Computed values

## LaSiBO5 (space group P31), N on O's site, site 3a at 0.33 0.14 0.31
DD-RSH-CAM results
ε(+/0) − E_v: 1.80 eV
E_c − ε(+/0): 7.38 eV
ε(0/−) − E_v: 3.40 eV
E_c − ε(0/−): 5.77 eV

## GaLiSi2O6 (space group C2/c), substitutional Mg impurity at the Ga site (Mg_{Ga})
HSE06 results
remark: further charges may be stable; The perfect crystal gains by a distortion that a defect or a carrier set off in another calculation, so it is probably unstable at 0 K, and these numbers are for the undistorted form
ε(0/−) − E_v: 0.96 eV
E_c − ε(0/−): 5.56 eV

## CaTe2O5 (space group P21/c), Ca antisite on the Te site (Ca_{Te}), site multiplicity 4, Wyckoff letter e, coordinates 0.35 0.14 0.49
DD-RSH-CAM results
remark: further charges may be stable
ε(0/2−) − E_v: 2.98 eV
E_c − ε(0/2−): 3.21 eV

## ε-bismuth trioxide, substitutional Cl impurity at the O site (Cl_{O}), site multiplicity 8, Wyckoff letter e, coordinates 0.13 0.06 0.83
HSE06 results
ε(+/0) − E_v: 2.74 eV
E_c − ε(+/0): 0.54 eV
ε(0/−) − E_v: 2.81 eV
E_c − ε(0/−): 0.46 eV

## CoSbS3 (space group Pnma), S vacancy (V_{S}), 4c site (0.28, 0.25, 0.21)
r2SCAN with HSE06 band edges results
remark: further charges may be stable
ε(0/−) − E_v: 0.78 eV
E_c − ε(0/−): 0.27 eV

## MgHgCd2Se4 (space group I-42m), Hg vacancy
r2SCAN+rVV10 with HSE06 band edges results
ε(−/2−) − E_v: 0.97 eV
E_c − ε(−/2−): 0.64 eV

## AlGaCu2Se4 (space group I-42m), Ga antisite on the Cu site (Ga_{Cu})
r2SCAN with HSE06 band edges results
remark: further charges may be stable
ε(2+/0) − E_v: 1.04 eV
E_c − ε(2+/0): 0.33 eV

## amorphous HfSiO4, substitutional P impurity at the Si site (P_{Si}), site-to-site average
r2SCAN results
remark: the same calculation in HSE06 failed its lab check; a learned potential made the glass
ε(+/0) − E_v: 4.25 eV
ε(0/−) − E_v: 2.46 eV
ε(+/−) − E_v: 3.36 eV

## IrPTe (space group Pbca), substitutional Se impurity at the P site (Se_{P})
r2SCAN with HSE06 band edges results
remark: further charges may be stable
ε(+/0) − E_v: 1.50 eV
E_c − ε(+/0): 0.03 eV

## MoTe2 (space group P-6m2), Te vacancy, site 2g at 0 0 0.4
r2SCAN+rVV10 with HSE06 band edges results
ε(0/−) − E_v: 0.91 eV
E_c − ε(0/−): 0.36 eV
ε(−/2−) − E_v: 1.19 eV
E_c − ε(−/2−): 0.09 eV

## BaSi2O2N2 (space group Pbcn), N antisite on the Si site (N_{Si})
HSE06 results
ε(+/−) − E_v: 2.44 eV
E_c − ε(+/−): 1.99 eV
ε(−/2−) − E_v: 3.31 eV
E_c − ε(−/2−): 1.13 eV

## Lu4Hf3O12 (space group P-1), interstitial Hf
HSE06 results
ε(4+/3+) − E_v: 4.01 eV
E_c − ε(4+/3+): 2.19 eV
ε(3+/2+) − E_v: 4.09 eV
E_c − ε(3+/2+): 2.11 eV
ε(2+/+) − E_v: 4.93 eV
E_c − ε(2+/+): 1.27 eV

## In2BaO4 (space group P21/c), substitutional Sn impurity at the In site (Sn_{In}), site multiplicity 4, Wyckoff letter e, coordinates 0.08 0.24 0.19
DD-RSH-CAM results
ε(+/0) − E_v: 3.91 eV
E_c − ε(+/0): 0.00 eV

## MgCu2O4 (space group I41/a), H interstitial defect (H_{i})
r2SCAN with HSE06 band edges results
ε(+/0) − E_v: 2.00 eV
E_c − ε(+/0): 0.12 eV

## AlCuTeS (space group Cc), substitutional Mg impurity at the Al site (Mg_{Al})
r2SCAN with HSE06 band edges results
ε(0/−) − E_v: 0.07 eV
E_c − ε(0/−): 2.41 eV

## zinc-blende ZnTe, substitutional Cl impurity at the Te site next to a Te vacancy (Cl_{Te}–V_{Te})
HSE06 results
remark: the host may rearrange around Cl_Te–v_Te(+1)
ε(3+/+) − E_v: 0.57 eV
E_c − ε(3+/+): 1.66 eV

## ordered MgSe0.5S0.5 (space group R-3m), Se self-interstitial (Se_{i})
DD-RSH-CAM results
remark: further charges may be stable
ε(0/2−) − E_v: 3.30 eV
E_c − ε(0/2−): 0.11 eV

## calcium thiogallate (CaGa2S4) (space group Fddd), substitutional Mg impurity at the Ga site (Mg_{Ga}), Wyck. 32h, x/a = 0.09, y/b = 0.3, z/c = 0.25
HSE06 results
remark: further charges may be stable
ε(0/−) − E_v: 0.36 eV
E_c − ε(0/−): 3.59 eV

## chalcopyrite cadmium silicon arsenide (space group I-42d), substitutional Al impurity at the Si site (Al_{Si})
HSE06 results
ε(0/−) − E_v: 0.02 eV
E_c − ε(0/−): 1.41 eV

## Mg3TeSe2 (space group Cc), substitutional Li impurity at the Mg site (Li_{Mg}), site 4a: 0.03 0.24 0.5
HSE06 results
remark: further charges may be stable
ε(0/−) − E_v: 0.65 eV
E_c − ε(0/−): 2.60 eV

## SrAl2O4 (space group P63), Mg on Al's site, site 6c at 0.02 0.34 0.7
HSE06 results
ε(+/−) − E_v: 1.25 eV
E_c − ε(+/−): 4.58 eV

## tetragonal rutile stannic oxide, substitutional Ga impurity at the Sn site (Ga_{Sn})
HSE06 results
remark: further charges may be stable
ε(+/0) − E_v: 0.41 eV
E_c − ε(+/0): 2.43 eV
ε(0/−) − E_v: 0.65 eV
E_c − ε(0/−): 2.19 eV

## Ho2Si4CN6 (space group P21/c), C vacancy (V_{C})
r2SCAN with HSE06 band edges results
remark: further charges may be stable; 4f levels left out
ε(4+/2+) − E_v: 0.36 eV
E_c − ε(4+/2+): 4.07 eV
ε(2+/+) − E_v: 2.29 eV
E_c − ε(2+/+): 2.13 eV
ε(+/0) − E_v: 2.31 eV
E_c − ε(+/0): 2.11 eV

## beta-silver bismuth selenide, Bi antisite on the Ag site (Bi_{Ag})
DD-RSH-CAM results
remark: further charges may be stable
ε(2+/+) − E_v: 0.68 eV
E_c − ε(2+/+): 0.00 eV
ε(+/0) − E_v: 0.68 eV
E_c − ε(+/0): 0.00 eV